Simulation summary

Sr₂Ni₄MgZn₅ in Cmmm, No. 65 / PET-OMat-S (machine-learned potential) / volume of the unit cell: 418.6 Å³ / number of formula units Z: 2
Ti₄Al₂CN in P3̄m1, No. 164 / r2SCAN / volume of the unit cell (Z = 1): 107.6 Å³ / volume per atom: 13.45 Å³
Cs₅AgS₂ in P2₁/c, No. 14 / r2SCAN / volume of the unit cell: 1441 Å³ / number of atoms in the cell: 32
FeCo₄Pd in P3m1, No. 156 / EAM (force field) / volume of the unit cell: 71.57 Å³ / number of atoms in the cell: 6
CuAl₂Si in P6₃/mmc, No. 194 / r2SCAN / volume of the unit cell (Z = 2): 121.8 Å³
Pt2Ni3Si4 in P3m1 / r²SCAN+rVV10 / volume of the unit cell (Z = 1): 123.9 Å³
MgZn₂Se₃ in P3m1, No. 156 / PBEsol / volume of the unit cell: 141.6 Å³ / number of atoms in the cell: 6
Ti6Ge2Pt in P-62m / HISS+SOC / volume of the unit cell: 144.4 Å³ / number of atoms in the cell: 9
Ti₂GeO₂ in Immm, No. 71 / r2SCAN / volume of the unit cell (Z = 6): 374.7 Å³
C₁₂H₄Cl₄Se₂S₄ in P1̄, No. 2 / r²SCAN+rVV10 / volume of the unit cell: 405.6 Å³ / number of atoms in the cell: 26
MoReS₄ in Pc, No. 7 / optB88-vdW / volume of the unit cell: 218.7 Å³ / number of atoms in the cell: 12 / volume per atom: 18.23 Å³
CaPt3B in P4mm / PBE / volume of the unit cell (Z = 1): 80.10 Å³